Computed values

Formula & Space group & System & Method & Remark & Result \\
\hline
tetragonal barium chromate(VI) & I41/a, #88 & under 2.5 GPa pressure & r2SCAN & - & hole mass (harmonic mean over directions) 2.251 m_e \\
tetragonal GaPdSc2 & P4/mmm, #123 & - & r2SCAN & - & states at the Fermi level per eV per atom of its element (Sc 3d) 0.56; states at the Fermi level per eV per atom of its element (Pd 4d) 0.18; states at the Fermi level per eV per atom of its element (Ga 4s) 0.034; states at the Fermi level per eV per atom of its element (Ga 4p) 0.28 \\
hexagonal Ru7Co & P-6m2, #187 & (10-10) facet, 2 Ru termination above CoRu & r2SCAN & - & work function 4.7 eV \\
CoAg5 & Cmmm & - & EAM (force field) & not the ground state & bulk modulus 116 GPa \\